First-principles data

Q: What does DFT-r2SCAN give for tetragonal Ba2ScHO3 (space group I4mm)?
A: The vibrational free energy (50 K) is 59 meV/atom, the vibrational free energy (100 K) is 57 meV/atom, the vibrational free energy (200 K) is 44 meV/atom, the vibrational free energy (298 K) is 23 meV/atom, the vibrational free energy (600 K) is -78 meV/atom and the vibrational free energy (1000 K) is -269 meV/atom.

Q: What does r²SCAN+U give for spinel MnFe2O4 (space group Fd-3m)?
A: The vibrational free energy (50 K) is 64 meV/atom, the vibrational free energy (100 K) is 63 meV/atom, the vibrational free energy (200 K) is 55 meV/atom, the vibrational free energy (298 K) is 40 meV/atom, the vibrational free energy (600 K) is -43 meV/atom and the vibrational free energy (1000 K) is -210 meV/atom.

Task: estimate the DFT-r2SCAN result for RbCr5Se8 (space group C2/m).
Answer: vibrational free energy (50 K) 31 meV/atom, vibrational free energy (100 K) 27 meV/atom, vibrational free energy (200 K) 8 meV/atom, vibrational free energy (298 K) -22 meV/atom, vibrational free energy (600 K) -157 meV/atom and vibrational free energy (1000 K) -396 meV/atom

Q: What does r²SCAN+rVV10 give for tetradymite-type Sb2Te2Se?
A: The vibrational free energy (50 K) is 16 meV/atom, the vibrational free energy (100 K) is 8 meV/atom, the vibrational free energy (200 K) is -23 meV/atom, the vibrational free energy (298 K) is -66 meV/atom, the vibrational free energy (600 K) is -242 meV/atom and the vibrational free energy (1000 K) is -536 meV/atom.

Q: What does DFT-r2SCAN give for X2 phase Y2SiO5?
A: The vibrational free energy (50 K) is 76 meV/atom, the vibrational free energy (100 K) is 75 meV/atom, the vibrational free energy (200 K) is 67 meV/atom, the vibrational free energy (298 K) is 51 meV/atom, the vibrational free energy (600 K) is -29 meV/atom and the vibrational free energy (1000 K) is -190 meV/atom.

Task: estimate the r²SCAN+rVV10 result for monoclinic BaSb3 (space group C2/m).
Answer: vibrational free energy (50 K) 16 meV/atom, vibrational free energy (100 K) 8 meV/atom, vibrational free energy (200 K) -24 meV/atom, vibrational free energy (298 K) -67 meV/atom, vibrational free energy (600 K) -245 meV/atom and vibrational free energy (1000 K) -541 meV/atom

Q: What does r²SCAN+U give for delafossite AgFeO2 (space group R-3m)?
A: The vibrational free energy (50 K) is 57 meV/atom, the vibrational free energy (100 K) is 54 meV/atom, the vibrational free energy (200 K) is 42 meV/atom, the vibrational free energy (298 K) is 23 meV/atom, the vibrational free energy (600 K) is -76 meV/atom and the vibrational free energy (1000 K) is -264 meV/atom.

Q: What does DFT-r2SCAN give for K2(H6TeO6)(SeO4) (space group C2/c)?
A: The vibrational free energy (50 K) is 140 meV/atom, the vibrational free energy (100 K) is 137 meV/atom, the vibrational free energy (200 K) is 127 meV/atom, the vibrational free energy (298 K) is 112 meV/atom, the vibrational free energy (600 K) is 35 meV/atom and the vibrational free energy (1000 K) is -113 meV/atom.